DFT results

- Cu₃PAs in No. 25: DFT (PBEsol) unit cell volume (5 atoms) 78.83 Å³
- Ca₂B₂O₅ in No. 14: DFT (r2SCAN) unit cell volume (36 atoms) 426.6 Å³, volume per atom 11.85 Å³
- 27R-SiC in No. 160: AM05 unit cell volume (hexagonal axes, 54 atoms) 557.6 Å³
- Ti₄AuSiN₂ in No. 187: hybrid DFT (HSE06) unit cell volume 101.1 Å³, number of formula units Z 1
- HgRu2P in Cmcm: DFT (PBEsol) unit cell volume 243.2 Å³, number of formula units Z 4, volume per atom 15.20 Å³
- TaSiC2 in P3m1: DFT (r2SCAN) unit cell volume 147.0 Å³, number of atoms in the cell 12
- HfVO₄ in No. 14: MACE-MPA-0 (machine-learned potential) unit cell volume 138.6 Å³, number of formula units Z 2
- Pt₅Cu₃ in No. 166: PET-OMat-S (machine-learned potential) unit cell volume (hexagonal axes) 344.9 Å³, number of atoms in the cell 24
- Ga₂Te₅ in No. 87: DFT (r2SCAN) unit cell volume (14 atoms) 461.2 Å³
- β-Ag₂Te: MACE-MPA-0 (machine-learned potential) unit cell volume (Z = 4) 282.5 Å³
- CuZr in Pm-3m: DFT (PBEsol) unit cell volume 33.55 Å³, number of atoms in the cell 2, volume per atom 16.77 Å³
- spinel Tm₂CdS₄: DFT (PBEsol) unit cell volume 1337 Å³, number of formula units Z 8, volume per atom 23.88 Å³
- MgScInAl in No. 47: OFR2 unit cell volume 79.19 Å³, number of formula units Z 1
- BaHfSe₃ in No. 167: SCAN+rVV10 unit cell volume (hexagonal axes, Z = 6) 827.3 Å³
- InRuO₃ in No. 62: r²SCAN+rVV10 unit cell volume (20 atoms) 220.6 Å³
- LiVSiO4 in Cmcm: r²SCAN+U unit cell volume (28 atoms) 272.2 Å³